- Cs1 P1 Zn1 (#194): PET-OMat-S+D3(BJ) (machine-learned potential) shear modulus (Hill average) 21.69 GPa, Young's modulus (Hill average) 54.46 GPa, elastic constant C11 92.85 GPa, elastic constant C12 30.65 GPa, elastic constant C13 9.56 GPa, elastic constant C33 61.89 GPa
- In4NPSb2 (P3m1): PET-MAD-S 1.6 (machine-learned potential) shear modulus (Hill average) 20.30 GPa, Young's modulus (Hill average) 54.43 GPa, elastic constant C11 77.48 GPa, elastic constant C12 44.11 GPa, elastic constant C13 40.27 GPa, elastic constant C33 113.0 GPa
- S2 Te1 Y2 (#71): DFT (PBEsol) shear modulus (Hill average) 23.21 GPa, Young's modulus (Hill average) 60.25 GPa, Poisson's ratio (Hill average) 0.298, longitudinal speed of sound in a polycrystal 4.374 km/s, transverse speed of sound in a polycrystal 2.348 km/s
- As1 B5 N2 P2 (#44): MACE-MPA-0 (machine-learned potential) (remark: doubtful: it relaxed to a cell whose proportions differ from the given one's by over 8%) shear modulus (Hill average) 133.0 GPa, Young's modulus (Hill average) 331.4 GPa, Poisson's ratio (Hill average) 0.246, Vickers hardness (empirical estimate) 20.08 GPa, longitudinal speed of sound in a polycrystal 10.16 km/s, transverse speed of sound in a polycrystal 5.899 km/s
- Cr1 Mo3 Ti1 Zr1 (#160): HISS shear modulus (Hill average) 73.03 GPa, Young's modulus (Hill average) 196.8 GPa, elastic constant C11 333.1 GPa, elastic constant C12 162.2 GPa, elastic constant C13 160.8 GPa, elastic constant C33 303.5 GPa
- Al1 Ca1 Ni3 Zn1 (#10): MACE-MPA-0 (machine-learned potential) shear modulus (Hill average) 50.58 GPa, Young's modulus (Hill average) 128.8 GPa, Poisson's ratio (Hill average) 0.274, longitudinal speed of sound in a polycrystal 5.368 km/s, transverse speed of sound in a polycrystal 2.997 km/s, elastic Debye temperature 401.4 K
- Cd2CuC10N4O8H14Cl4 (#2): r2SCAN meta-GGA shear modulus (Hill average) 7.42 GPa, Young's modulus (Hill average) 19.61 GPa, largest spin moment on one atom 0.690 μB, Poisson's ratio (Hill average) 0.322, longitudinal speed of sound in a polycrystal 3.491 km/s, transverse speed of sound in a polycrystal 1.788 km/s
- Ba1 Pd2 Si2 (#129): MACE-MPA-0 (machine-learned potential) shear modulus (Hill average) 24.41 GPa, Young's modulus (Hill average) 59.99 GPa, elastic constant C11 106.3 GPa, elastic constant C12 19.08 GPa, elastic constant C13 24.51 GPa, elastic constant C33 32.86 GPa
- Al1 Mg1 Pt2 (#123): SevenNet-l3i5 (machine-learned potential) shear modulus (Hill average) 47.13 GPa, Young's modulus (Hill average) 127.8 GPa, elastic constant C11 190.8 GPa, elastic constant C12 132.8 GPa, elastic constant C13 116.8 GPa, elastic constant C33 221.6 GPa
- Mg2LaAs2 (P-3m1): PET-OMat-S (machine-learned potential) shear modulus (Hill average) 35.72 GPa, Young's modulus (Hill average) 90.08 GPa, elastic constant C11 106.2 GPa, elastic constant C12 33.93 GPa, elastic constant C13 45.15 GPa, elastic constant C33 104.7 GPa
- O4 Sn3 (#14): rVV10 shear modulus (Hill average) 27.96 GPa, Young's modulus (Hill average) 68.02 GPa, Poisson's ratio (Hill average) 0.216
- LaO2 (Fm-3m): DFT-LDA (remark: doubtful: the cell is unstable against strain in DFT) shear modulus (Hill average) 29.69 GPa, Young's modulus (Hill average) 83.04 GPa, elastic constant C11 149.8 GPa, elastic constant C12 129.3 GPa, elastic constant C44 58.32 GPa, Poisson's ratio (Hill average) 0.398